{"compound": "ZrTe2", "space_group": "R-3m, No. 166", "method": "LDA", "volume of the unit cell (hexagonal axes, 9 atoms) [Å³]": 262.5, "volume per atom [Å³]": 29.17}
{"compound": "Ba2CrTaO6", "space_group": "P6_3/mmc, No. 194", "method": "r2SCAN", "unit-cell volume [Å³]": 538.0, "number of atoms in the cell": 40}
{"compound": "Ni2RhP", "space_group": "I-4", "method": "r2SCAN", "cell volume V (Z = 8) [Å³]": 375.7, "volume per atom [Å³]": 11.74}
{"compound": "ZrIrRhNi", "space_group": "Pmmm", "method": "mBEEF", "cell volume V (4 atoms) [Å³]": 57.15}
{"compound": "Li2BiIO5", "space_group": "P1", "method": "r2SCAN", "volume of the conventional unit cell [Å³]": 962.6, "number of atoms in the cell": 72}
{"compound": "LaSbTe", "space_group": "P4/nmm, No. 129", "method": "r2SCAN+D4", "cell volume V (6 atoms) [Å³]": 187.1, "volume per atom [Å³]": 31.18}
{"compound": "LaNi2Sn2", "space_group": "I4/mmm", "method": "r2SCAN", "cell volume V (10 atoms) [Å³]": 208.2}
{"compound": "Na2Ba2SnO5", "space_group": "P4/mmm, No. 123", "method": "r2SCAN", "cell volume [Å³]": 161.1, "number of atoms in the cell": 10}
{"compound": "NbOI2", "space_group": "C2, No. 5", "method": "r2SCAN+D4", "unit cell volume [Å³]": 442.9, "number of atoms in the cell": 16}
{"compound": "Ta2Co3Al", "space_group": "Cmmm, No. 65", "method": "r2SCAN", "volume of the conventional unit cell (12 atoms) [Å³]": 157.4}
{"compound": "CoPb", "space_group": "P6_3/mmc, No. 194", "method": "r2SCAN", "unit cell volume [Å³]": 77.00, "number of atoms in the cell": 4}
{"compound": "PbMgSeTe", "space_group": "P63mc", "method": "PBEsol", "unit cell volume [Å³]": 250.3, "number of atoms in the cell": 8}
{"compound": "Zr4SnGe", "space_group": "Imma", "method": "r2SCAN+D3(BJ)-ATM+SOC", "volume of the unit cell [Å³]": 513.0, "number of formula units Z": 4, "volume per atom [Å³]": 21.37}
{"compound": "Na2SrS2", "space_group": "P-3m1, No. 164", "method": "r2SCAN", "conventional cell volume (Z = 1) [Å³]": 123.2}
{"compound": "CsInPu2Cl8", "space_group": "P2/m", "method": "r2SCAN+U", "cell volume (12 atoms) [Å³]": 432.8}
{"compound": "PtCu5Al6", "space_group": "Cmmm", "method": "MACE-MPA-0 (machine-learned potential)", "remark": "doubtful: it relaxed to a cell whose proportions differ from the given one's by over 8%", "unit-cell volume [Å³]": 323.6, "number of formula units Z": 2}
{"compound": "Cr2Mn", "space_group": "P-3m1, No. 164", "method": "PBEsol", "volume of the conventional unit cell (3 atoms) [Å³]": 32.65}
{"compound": "V2MoMnB4", "space_group": "Pmm2, No. 25", "method": "r2SCAN", "unit cell volume [Å³]": 74.00, "number of formula units Z": 1}
{"compound": "MnCoPtNi", "space_group": "Pmmm, No. 47", "method": "LDA", "unit cell volume (4 atoms) [Å³]": 45.91, "volume per atom [Å³]": 11.48}
{"compound": "RbLi2InCl6", "space_group": "R-3, No. 148", "method": "r2SCAN+rVV10", "unit cell volume (hexagonal axes, 30 atoms) [Å³]": 815.7, "volume per atom [Å³]": 27.19}
{"compound": "MgZn2SSe2", "space_group": "P3m1, No. 156", "method": "PET-OMat-S (machine-learned potential)", "cell volume V (Z = 1) [Å³]": 114.4}
{"compound": "Ba2YTaO6", "space_group": "Fm-3m, No. 225", "method": "PBEsol", "conventional cell volume [Å³]": 595.2, "number of atoms in the cell": 40, "volume per atom [Å³]": 14.88}
{"compound": "Ir2ZnGa", "space_group": "Fm-3m, No. 225", "method": "MS0", "volume of the unit cell (16 atoms) [Å³]": 213.2}
{"compound": "Sr4Sb2Se", "space_group": "I4/mmm", "method": "SCAN", "volume of the conventional unit cell (Z = 2) [Å³]": 546.3}
{"compound": "rock-salt HfC", "space_group": "Fm-3m", "method": "AM05", "unit cell volume [Å³]": 97.64, "number of formula units Z": 4}
{"compound": "Nb5Cu4Si4", "space_group": "I4/m", "method": "r2SCAN", "unit cell volume (Z = 2) [Å³]": 372.1, "volume per atom [Å³]": 14.31}
{"compound": "Ag9Cu", "space_group": "P4/m, No. 83", "method": "EAM (force field)", "unit-cell volume (10 atoms) [Å³]": 165.9}
{"compound": "B2TeSe", "space_group": "P-3m1", "method": "HSE06+D3", "cell volume V [Å³]": 142.2, "number of formula units Z": 2}
{"compound": "CdSr2O3", "space_group": "Immm, No. 71", "method": "HSE06", "volume of the unit cell (12 atoms) [Å³]": 187.5, "volume per atom [Å³]": 15.62}
{"compound": "Li2MgF4", "space_group": "C2/m", "method": "rev-vdW-DF2", "volume of the unit cell [Å³]": 157.9, "number of atoms in the cell": 14, "volume per atom [Å³]": 11.28}
{"compound": "ordered Sn0.3125Ge0.6875", "space_group": "Pmm2, No. 25", "method": "MACE-MPA-0 (machine-learned potential)", "unit cell volume [Å³]": 427.2, "number of atoms in the cell": 16, "volume per atom [Å³]": 26.70}
{"compound": "Cr2As", "space_group": "Fm-3m, No. 225", "method": "PET-OMat-S (machine-learned potential)", "remark": "not the ground state", "unit cell volume [Å³]": 188.5, "number of atoms in the cell": 12}